At the SevenNet-0 (machine-learned potential) level, Ni3GeSi2 [P21/m, monoclinic] shows a cell volume V (Z = 2) of 147.4 Å³.

According to r²SCAN, K2CdSiTe4 [I-42m, tetragonal] has a cell volume V of 539.0 Å³, a number of formula units Z of 2 and a volume per atom of 33.69 Å³.

According to PET-OMat-S (machine-learned potential), AgLiTe [Pnma] has a unit cell volume of 291.8 Å³ and a number of atoms in the cell of 12.

At the PBEsol level, In2Ga2P3As [Cm, monoclinic] shows a unit cell volume of 373.5 Å³, a number of formula units Z of 2 and a volume per atom of 23.34 Å³.

According to r²SCAN+rVV10, TaVO4 [I41md, tetragonal] has a unit cell volume (Z = 4) of 263.0 Å³.

According to r²SCAN, CaLaIn [P63/mmc, hexagonal] has a volume of the conventional unit cell of 193.3 Å³, a number of formula units Z of 2 and a volume per atom of 32.21 Å³.

According to PET-MAD-S 1.6 (machine-learned potential), In2GaSb2As [Imm2, orthorhombic] has a unit cell volume of 366.7 Å³ and a number of atoms in the cell of 12.

At the LAK level, GaBP2 [R3m, rhombohedral] shows a cell volume (hexagonal axes) of 195.6 Å³ and a number of atoms in the cell of 12.